[phonons alone in r2SCAN, at 300 K] ScHfOsIr (space group F-43m): mean free path of electrons at 300 K in r2SCAN = 70.5 nm
[phonons alone in r2SCAN, at 300 K] LiPd5Se (space group P4/mmm): mean free path of electrons at 300 K in r2SCAN = 11.2 nm
[phonons alone in r2SCAN, at 300 K] ScMgIn (space group P-62m): mean free path of electrons at 300 K in r2SCAN = 19.4 nm
[phonons alone in r2SCAN, at 300 K] W3SiP2 (space group P-62m): mean free path of electrons at 300 K in r2SCAN = 7.4 nm
[phonons alone in r2SCAN, at 300 K] Sc3ZrN4 (space group Pm-3m): mean free path of electrons at 300 K in r2SCAN = 16.2 nm
[phonons alone in r2SCAN, at 300 K] Nb2InC MAX phase (space group P63/mmc): mean free path of electrons at 300 K in r2SCAN = 6.6 nm
[phonons alone in r2SCAN, at 300 K] LaNiAsH (space group P3m1): mean free path of electrons at 300 K in r2SCAN = 7.7 nm
[phonons alone in r2SCAN, at 300 K] Pd5Tl2Se2 (space group P4/mmm): mean free path of electrons at 300 K in r2SCAN = 4.4 nm
[phonons alone in r2SCAN, at 300 K] Li3Pt2 (space group R-3m): mean free path of electrons at 300 K in r2SCAN = 22.9 nm
[phonons alone in r2SCAN, at 300 K] NaSrPt2H6 (space group P4/mmm): mean free path of electrons at 300 K in r2SCAN = 14.8 nm
[phonons alone in r2SCAN, at 300 K] RbCu4TeS2 (space group P4/mmm): mean free path of electrons at 300 K in r2SCAN = 9.5 nm
[phonons alone in r2SCAN, at 300 K] CaAg (space group Cmcm): mean free path of electrons at 300 K in r2SCAN = 14.0 nm
[phonons alone in r2SCAN, at 300 K] L12 YPd3 (space group Pm-3m): mean free path of electrons at 300 K in r2SCAN = 26.4 nm
[phonons alone in r2SCAN, at 300 K] ScBe2P2 (space group P-3m1): mean free path of electrons at 300 K in r2SCAN = 8.7 nm
[phonons alone in r2SCAN, at 300 K] CaYCdIn (space group F-43m): mean free path of electrons at 300 K in r2SCAN = 11.7 nm
[phonons alone in r2SCAN, at 300 K] NbTc2Ge (space group Fm-3m): mean free path of electrons at 300 K in r2SCAN = 9.2 nm